DFT results

crystal & space group & theory & result \\
\hline
NbWTe4 & P-1 & DFT-r2SCAN & conventional cell volume 325.2 Å³; number of formula units Z 2 \\
Cu$_{5}$Zn$_{4}$In & No. 123 & MACE-MPA-0 (machine-learned potential) & conventional cell volume 138.3 Å³; number of atoms in the cell 10; volume per atom 13.83 Å³ \\
FePdB$_{2}$ & No. 31 & DFT-r2SCAN & conventional cell volume 71.56 Å³; number of atoms in the cell 8; volume per atom 8.945 Å³ \\
AgCuAl$_{6}$ & No. 123 & PET-OMAD-S (machine-learned potential) & conventional cell volume (Z = 1) 123.3 Å³; volume per atom 15.41 Å³ \\
Cs3RbPd2Te2Se2 & P1 & vdW-DF3-opt2 & conventional cell volume (10 atoms) 340.9 Å³ \\
FeRuAg$_{2}$O$_{8}$ & No. 82 & DFT-r2SCAN & conventional cell volume 292.7 Å³; number of atoms in the cell 24 \\
SrMgI4 & R-3m & rev-vdW-DF2 & conventional cell volume (hexagonal axes, Z = 3) 687.7 Å³; volume per atom 38.20 Å³ \\
CaRu$_{2}$H$_{6}$ & No. 62 & DFT-r2SCAN & conventional cell volume 292.0 Å³; number of formula units Z 4 \\